First-principles data

rVV10 gives SnPtCd [F-43m] a density of states within about 0.2 eV of the Fermi level of 0.456 states/eV per atom, a mean Fermi velocity of 9.157 10⁵ m/s, a shear modulus (Hill average) of 19.18 GPa, a Young's modulus (Hill average) of 53.40 GPa, an elastic constant C11 of 107.6 GPa and an elastic constant C12 of 69.66 GPa.
M06-SX gives Al₂CuTi [P4/mmm] (at the lattice parameters of TiPtAl₂) a density of states within about 0.2 eV of the Fermi level of 0.269 states/eV per atom and a mean Fermi velocity of 7.232 10⁵ m/s.
DFT (r2SCAN) predicts that MgPd₂Zr [P6₃/mmc] has a density of states within about 0.2 eV of the Fermi level of 0.604 states/eV per atom.
WC predicts that VSi [P2₁3] has a density of states within about 0.2 eV of the Fermi level of 0.499 states/eV per atom.
r²SCAN+D3(BJ) gives SrMnAs [P4/nmm] (remark: not the ground state; doubtful: it relaxed to a cell whose proportions differ from the given one's by over 8%) a density of states within about 0.2 eV of the Fermi level of 0.346 states/eV per atom, a spin polarisation near the Fermi level of -73.84 %, a shear modulus (Hill average) of 20.79 GPa, a Young's modulus (Hill average) of 48.84 GPa, an elastic constant C11 of 102.4 GPa and an elastic constant C12 of 20.60 GPa.
WC gives ScTiRh [P-62m] a density of states within about 0.2 eV of the Fermi level of 1.238 states/eV per atom.
MN15-L predicts that Ni₂Nb [Fd-3m] (+1.6% equibiaxial strain in (001), other strain components zero) has a density of states within about 0.2 eV of the Fermi level of 1.751 states/eV per atom.
DFT-PBEsol predicts that a (100)-oriented MoVN surface [P4/nmm] (film 7.2 angstroms in thickness) has a density of states within about 0.2 eV of the Fermi level of 0.782 states/eV per atom, a spin polarisation near the Fermi level of 0.02 % and a largest spin moment on one atom of 0.471 μB.
r²SCAN+rVV10 gives CoW₂Ta₂ [I4/mmm] (at the lattice parameters of Ta₂W₂Ru) a density of states within about 0.2 eV of the Fermi level of 0.470 states/eV per atom, a spin polarisation near the Fermi level of 45.95 % and a largest spin moment on one atom of 1.711 μB.
DFT (r2SCAN) gives RuZr₂HfN₄ [P-6m2] a density of states within about 0.2 eV of the Fermi level of 0.463 states/eV per atom.
HSE06+D3(BJ) gives 2H-NbSe2 [P63/mmc] (+2% uniaxial strain along [11-20]) a density of states within about 0.2 eV of the Fermi level of 0.733 states/eV per atom, an energy relative to the unstrained cell of 2.874 meV/atom and a uniaxial stress, positive in tension of 2.631 GPa.
r²SCAN+SOC predicts that Nb8Al [I4/mmm] has a density of states within about 0.2 eV of the Fermi level of 1.030 states/eV per atom.
r²SCAN+SOC predicts that a (101)-oriented Pt₅Y₄Ca surface [P4/mmm] (film 13.5 angstroms in thickness) has a density of states within about 0.2 eV of the Fermi level of 0.542 states/eV per atom.
rVV10 gives ordered AuPTe₀.₅Se₁.₅ [P1] a density of states within about 0.2 eV of the Fermi level of 0.235 states/eV per atom, a shear modulus (Hill average) of 14.65 GPa, a Young's modulus (Hill average) of 38.47 GPa and a Poisson's ratio (Hill average) of 0.313.
DFT-PBEsol gives AlSnMg₆ [P4/mmm] (remark: doubtful: the k-mesh, or the interpolation on it, may be too coarse) a density of states within about 0.2 eV of the Fermi level of 0.423 states/eV per atom.
DFT (r2SCAN) predicts that the (11-20) surface of BaPd2Au [R-3m] (4.6 Å film) has a density of states within about 0.2 eV of the Fermi level of 0.511 states/eV per atom.